DFT results

r2SCAN run on monoclinic Sn2Be2AsP3 (C2) finished: most intense Raman peak = 309 cm-1, percentage of the total Raman spectral area in the strongest line = 23, Raman efficiency of the strongest peak = 6200 ×10⁻⁹ per cm per sr, combined scattering efficiency of all Raman-active modes = 27000 ×10⁻⁹ per cm per sr, isotropic average of the electronic dielectric tensor = 10.22
HSE06 run on trigonal CeAg2Rb3Cl9 (P-3m1) finished: computed minimum vertical gap between the valence and conduction bands = 1.06 eV, computed band gap with SOC = 0.86 eV, computed minimum vertical band gap in the presence of SOC = 0.93 eV